{"formula": "UFe8Al4", "sg": "I4/mmm", "xc": "r2SCAN meta-GGA", "lightness (L*)": 82, "CIELAB a* (+ red, − green)": -1, "b* coordinate in CIELAB colour space": 5, "C* value in CIELAB color space": 5}